First-principles data

InAlPSb [#25]
functional: PET-OMat-S (machine-learned potential)
conventional cell volume: 111.9 Å³
number of formula units Z: 1